DFT results

Within r2SCAN+rVV10, pyrophyllite dehydroxylate (Al2Si4O11) is found to have a zz component of the Al electric-field-gradient tensor in its principal axis system of -3.08 ×10²¹ V/m², an electric field gradient asymmetry η at the aluminum nucleus of 0.54, an Al NQCC (absolute value) of 10.9 MHz and a frequency of the uppermost Al NQR line of 3.12 MHz.
Tl2AgSbBr6 [P2_1/c, monoclinic] was studied in r2SCAN+rVV10, where its formation energy per atom equals -0.7 eV per atom.
SrMgCuGa [R3m] was studied in DFT-LDA, where its DOS within ~0.2 eV of EF equals 0.611 states/eV per atom.
Na2TeBr6 [R-3, rhombohedral] was studied in r2SCAN+rVV10, where its phonon cutoff frequency equals 232 cm-1, its zone-center wavenumber νLO of the highest longitudinal mode equals 232 cm-1, its mean phonon frequency equals 111 cm-1, its Debye temp. (from avg. phonon frequency) equals 212 K, its widest phononic band gap equals 20 cm-1 and its vibrational zero-point energy equals 20.6 meV per atom.
CaYCuSe2S [Cmcm] was studied in r2SCAN meta-GGA, where its E_hull equals 1 meV per atom, its cohesive energy equals 4.81 eV per atom and its ρ_calc equals 4.79 g cm⁻³.
Within r2SCAN meta-GGA, Eu4Ir [I4_1/amd, tetragonal] is found to have a saturation magnetization of 1.97 T and a P(EF) of 46 %.
Within r2SCAN+rVV10, zinc-blende beryllium polonide is found to have an average volume per atom of 25 A^3/atom.
Within r2SCAN meta-GGA, CaAuSn [Pnma, orthorhombic] is found to have an optical dielectric constant (real part, 633 nm) of 4.8 and an ε″(633 nm) of 17.
Within r2SCAN+rVV10 with HSE06 band edges, RbAlF4(001) covered by NiSi(001) (remark: this method failed a lab check: a barrier's change between two metals on one substrate) is found to have a barrier height ΦBn of 5.99 eV and a barrier height ΦBp of 3.67 eV.
Within r2SCAN meta-GGA, Mg5ZnTe3Se3 [R3, rhombohedral] is found to have a one-third of the trace of the high-frequency dielectric tensor of 4.995, a n∞ (orientational average) of 2.235 and a birefringence (ne − no) of 0.010.
Ni9Al2Si [P4/mmm, tetragonal] (at p = 1.5 GPa) was studied in TM, where its DOS within ~0.4 eV of EF equals 0.906 states/eV per atom.
Y2Pd5Cu5 [Pmmm, orthorhombic] was studied in r2SCAN meta-GGA, where its DOS(EF) equals 0.27 per eV per atom.
CaYAsSe [R3m, rhombohedral] was studied in r2SCAN+rVV10, where its √⟨u²⟩ per Cartesian component for Ca at 298 K equals 0.089 Å, its √⟨u²⟩ per Cartesian component for Y at 298 K equals 0.079 Å, its √⟨u²⟩ per Cartesian component for As at 298 K equals 0.078 Å and its √⟨u²⟩ per Cartesian component for Se at 298 K equals 0.084 Å.
Within r2SCAN meta-GGA, ScVFe [Imma, orthorhombic] (remark: metallic, and in good metals electrons carry most of the heat) is found to have a ratio of bulk to shear moduli (K/G) of 1.82, a longitudinal sound velocity of 5.72 km/s, a transverse speed of sound of 3.22 km/s, an average elastic wave velocity vm of 3.58 km/s, a Debye temperature TD of 424 K and a glass limit of κ_lat of 1.1 W/m-K.
orthopyroxene zinc metasilicate was studied in r2SCAN meta-GGA (remark: without LO-TO splitting), where its ω_max(Γ) equals 1114 cm-1.
NaV4O8 [Cm, monoclinic] was studied in r2SCAN+U shifted to the HSE06 gap, where its calculated blueshift of the absorption onset from the bandgap equals 0.06 eV, its optical absorption edge at 10 μm⁻¹ (direct transitions only) equals 1.59 eV, its 589 nm absorption coefficient due to k-conserving transitions equals 15 per μm and its ideal solar conversion efficiency of a 0.5 micron thick PV cell without phonon-assisted absorption equals 30.3 %.
Mn on Al's site in Al2SiTe [I-42d] was studied in r2SCAN+rVV10 with HSE06 band edges (remark: further charges may be stable), where its 300 K emission peak width (FWHM) for capture of a CBM electron by the 0 charge state equals 0.26 eV.
Within r2SCAN meta-GGA, FeRuIr4 [Pmmm, orthorhombic] is found to have a magnetic moment per atom of 0.4 Bohr magnetons per atom.
ZrHfSe4 [C2/m, monoclinic] was studied in r2SCAN+rVV10, where its frequency of the lowest Γ-point optical mode (negative values denote imaginary frequencies) equals 59.71 cm-1.
La6As2PSe3 [C2/m, monoclinic] was studied in r2SCAN+rVV10, where its reflectance at 450 nm equals 28 %, its reflectance at 550 nm equals 24 %, its reflectance at 633 nm equals 16 % and its reflectance at 650 nm equals 14 %.
Mg2InGa [P4/mmm] was studied in r2SCAN meta-GGA, where its wavelength at the reflectance minimum equals 700 nm and its R at the reflectance dip equals 66 %.
Within linear response in r2SCAN, NdNiSn [Pnma, orthorhombic] is found to have a λep (r2SCAN) of 0.53.
SrGe3S4 [Pm, monoclinic] was studied in r2SCAN meta-GGA, where its shortest Ge–S distance equals 2.33 Å and its shortest Sr–S distance equals 2.98 Å.
FeRh6Pt [P-6m2, hexagonal] was studied in r2SCAN meta-GGA, where its largest local spin moment inside an integration sphere equals 3.49 μ_B.